Simulation summary

Calculations on trigonal TaMoCN (space group No. 156) ((0001) in-plane biaxial strain of +0.5%) with DFT-r2SCAN yield a N(E) within ~0.4 eV of E_F of 0.389 states/eV per atom, an elastic strain energy of 1.140 meV atom⁻¹ and an average in-plane stress (tensile positive) of 3.506 GPa.